## Hf3TaN (Pm-3m)
PBEsol results
lowest optical phonon at the zone centre (negative if imaginary): 121.5 cm⁻¹
mean linear thermal expansion coefficient at 300 K: 5.577 10⁻⁶/K
mean Grüneisen parameter at 300 K: 1.393
heat capacity at constant pressure at 300 K: 113.40 J/(mol K)
entropy at 298.15 K: 169.40 J/(mol K)

## MgTaCu2 (Fm-3m)
r²SCAN results
lowest optical phonon at the zone centre (negative if imaginary): 138.6 cm⁻¹
mean linear thermal expansion coefficient at 300 K: 10.52 10⁻⁶/K
mean Grüneisen parameter at 300 K: 1.678
heat capacity at constant pressure at 300 K: 96.08 J/(mol K)
entropy at 298.15 K: 136.08 J/(mol K)

## Si5Sn (Imm2, orthorhombic)
PBEsol results
lowest optical phonon at the zone centre (negative if imaginary): 84.73 cm⁻¹
mean linear thermal expansion coefficient at 300 K: 2.932 10⁻⁶/K
mean Grüneisen parameter at 300 K: 0.458
heat capacity at constant pressure at 300 K: 125.22 J/(mol K)
entropy at 298.15 K: 141.42 J/(mol K)

## K2PtCl4 (potassium chloroplatinite) (P4/mmm, tetragonal)
PBEsol results
lowest optical phonon at the zone centre (negative if imaginary): 80.33 cm⁻¹
mean linear thermal expansion coefficient at 300 K: 44.98 10⁻⁶/K
thermal expansion coefficient across the c axis at 300 K: 32.59 10⁻⁶/K
thermal expansion coefficient along the c axis at 300 K: 69.75 10⁻⁶/K
mean Grüneisen parameter at 300 K: 1.399
heat capacity at constant pressure at 300 K: 174.37 J/(mol K)
expt.: heat capacity 180.3 J/(mol K) (298 K)